Ba₃La₃MgTe₈ (R3̄m) by r2SCAN+rVV10 → volume of the conventional unit cell (hexagonal axes) 1773 Å³, number of atoms in the cell 45
ordered ZnSe₀.₂Te₀.₈ (I4̄) by HSE06 → unit cell volume 555.2 Å³, number of atoms in the cell 20
CaGe2SiS5 (Cm) by MACE-MPA-0 (machine-learned potential) → conventional cell volume (Z = 2) 396.0 Å³, volume per atom 22.00 Å³
Hf₂Bi (I4/mmm) by PBEsol → conventional cell volume 273.9 Å³, number of atoms in the cell 12
Pb26BeS27 (P3m1) by r2SCAN+rVV10 → unit cell volume (Z = 1) 1414 Å³
TlBaLaF₆ (I4mm) by PBEsol → volume of the conventional unit cell (18 atoms) 339.8 Å³
TaWV4 (Cmmm) by HSE06 → unit cell volume 171.7 Å³, number of atoms in the cell 12
AgWP₂Se₆ (C2) by r2SCAN+rVV10 → unit-cell volume 479.3 Å³, number of formula units Z 2
Fe₂P₂O₇ (P2₁/c) by r2SCAN+U → unit cell volume 479.6 Å³, number of formula units Z 4, volume per atom 10.90 Å³
Cs₄CdFeF₈ (Cmmm) by r2SCAN → conventional cell volume (28 atoms) 566.0 Å³
Ba₂Zn(BO₃)F₃ (R3m) by r2SCAN → unit cell volume (hexagonal axes, 30 atoms) 406.5 Å³
IrSb (P6₃/mmc) by PBEsol → unit cell volume (4 atoms) 77.20 Å³